Computed values

Q: What does r²SCAN give for LiNbN2 (P3)?
A: The unit cell volume is 181.0 Å³, the number of atoms in the cell is 16 and the volume per atom is 11.31 Å³.

Task: estimate the HSE result for Be2CuGaSe4 (I-42m).
Answer: unit cell volume 311.3 Å³ and number of formula units Z 2